DFT results

When a titanium-for-hafnium substitution complexed with a vacant hafnium site in hafnium oxide (Pca21) is calculated with hybrid DFT (HSE06) (remark: the host may rearrange around Ti_Hf–v_Hf(0); Ti_Hf–v_Hf can rearrange into a lower defect), the net spin moment (charge 0) is 0 μB. When a nitrogen-for-oxygen substitution complexed with a vacant oxygen site in hexagonal lanthanum oxide (P-3m1) is calculated with hybrid DFT (HSE06) (remark: N_O–v_O(+6) has rearranged away from the named sites; N_O–v_O(+6) may not be converged; a level of N_O–v_O may be missing), the net spin moment (charge +6) is 1 μB. We ran hybrid DFT (HSE06) on an iron-for-gallium substitution complexed with interstitial fluorine in hexagonal gallium nitride (remark: Fe_Ga–F_i(+1) can rearrange into a lower defect; Fe_Ga–F_i can rearrange into a lower defect) and found that its net spin moment (charge +1) is 3 μB.